Simulation summary

orthorhombic CaO₂ [Pna2₁], -3% biaxial strain in the (001) plane; PET-OMat-S+D3(BJ) (machine-learned potential); total energy per atom referenced to zero strain: 12.33 meV/atom; average in-plane stress (tensile positive): -5.304 GPa